First-principles data

| Formula | Space group | System | Method | Result |
|---|---|---|---|---|
| GdSi2 deposited on Si(001) | - | - | r²SCAN | interface energy 0.771 J/m² |
| Gd3AlO | Pm-3m | - | r²SCAN | formation energy -1.4 eV/atom |
| epsilon-FeSi | - | - | r²SCAN | largest spin moment within a sphere 1.50 μB; best other order less best altermagnet -5.7 meV per magnetic atom |
| Np3Rh4P4 | Immm | - | r²SCAN | nearest neighbours (Rh–P) 2.45 Å; nearest neighbours (Np–P) 2.78 Å |
| SrCrO4 | I41/amd | constrained to the CaCrO4 lattice | r²SCAN | mean distance to the nearest neighbour 1.765 Å; mean distance from the Sr site to its 8 nearest neighbours 2.456 Å |
| La2PdCuO6 | - | (11-20) film, about 8 Å thick | TM | density of states within about 0.2 eV of the Fermi level 0.225 states/eV per atom; spin polarisation near the Fermi level 45.86 %; largest spin moment on one atom 0.225 μB |
| ScMn2SiC | Cmcm | - | r2SCAN+DMFT at 600 K with a fixed double counting, paramagnetic, with an assumed rate for phonons | resistivity at 600 K by DMFT 139 μΩ cm |
| ScMgSn2 | P4/mmm | - | r²SCAN | interband ε2 (0.5 eV) 72; interband ε2 (0.75 eV) 53; interband ε2 (1 eV) 33; interband ε2 (1.25 eV) 29; interband ε2 (1.5 eV) 22; interband ε2 (2 eV) 17 |